Computed values

Crystal	Symmetry	Case	Functional	Lowest optical phonon frequency at Γ (imaginary shown as negative) [1/cm]
rhombohedral In4 P3 Sb1	R3m, no. 160	lattice fixed to that of In4As3Sb	GGA-PBEsol	34.70
WC-type ZrSe	P-6m2, no. 187	-	r²SCAN	227.3